Calculated properties

KPr(SO4)2 [P-1], at 600 K / r²SCAN / median mean free path of heat-carrying phonons 3.7 nm / median heat-carrier speed 2.4 km/s / thermal-conductivity-weighted median phonon lifetime 1.4 ps
orthorhombic Cs$_{2}$Mn$_{3}$Se$_{4}$ [Ibam, no. 72], absolute temperature 300 K / r²SCAN+rVV10 / median mean free path of heat-carrying phonons 16 nm / median heat-carrier speed 1.5 km/s / thermal-conductivity-weighted median phonon lifetime 11 ps
monoclinic SrMgB$_{2}$O$_{5}$ [P2$_{1}$/c, no. 14], absolute temperature 300 K / r²SCAN / median mean free path of heat-carrying phonons 18 nm / median heat-carrier speed 2.9 km/s / thermal-conductivity-weighted median phonon lifetime 5.2 ps
MgZrCl6 [P-31c], at 300 K / r²SCAN+rVV10 / median mean free path of heat-carrying phonons 17 nm / median heat-carrier speed 2.1 km/s / thermal-conductivity-weighted median phonon lifetime 7.0 ps
SrCaSn [Pnma], at 600 K / r²SCAN / median mean free path of heat-carrying phonons 12 nm / median heat-carrier speed 2.0 km/s / thermal-conductivity-weighted median phonon lifetime 6.0 ps
monoclinic BaSr$_{2}$CaSe$_{4}$ [P2/m, no. 10], absolute temperature 600 K / r²SCAN+rVV10 / median mean free path of heat-carrying phonons 16 nm / median heat-carrier speed 2.1 km/s / thermal-conductivity-weighted median phonon lifetime 7.6 ps
Co3MnTe4 [P-43m], at 300 K / r²SCAN / median mean free path of heat-carrying phonons 56 nm / median heat-carrier speed 1.5 km/s / thermal-conductivity-weighted median phonon lifetime 35 ps
rhombohedral HgGa$_{4}$As$_{4}$Se [R3m, no. 160], absolute temperature 600 K / r²SCAN+rVV10 / median mean free path of heat-carrying phonons 7.7 nm / median heat-carrier speed 1.8 km/s / thermal-conductivity-weighted median phonon lifetime 4.1 ps
hexagonal ScGaO$_{3}$ [P6$_{3}$cm, no. 185], absolute temperature 300 K / r²SCAN / median mean free path of heat-carrying phonons 58 nm / median heat-carrier speed 4.1 km/s / thermal-conductivity-weighted median phonon lifetime 14 ps
K6Na3AlSb4 [P63/mmc], at 300 K / r²SCAN+rVV10 / median mean free path of heat-carrying phonons 20 nm / median heat-carrier speed 1.9 km/s / thermal-conductivity-weighted median phonon lifetime 10 ps
monoclinic BaYAgO$_{3}$ [P2$_{1}$/m, no. 11], absolute temperature 300 K / r²SCAN / median mean free path of heat-carrying phonons 28 nm / median heat-carrier speed 2.0 km/s / thermal-conductivity-weighted median phonon lifetime 14 ps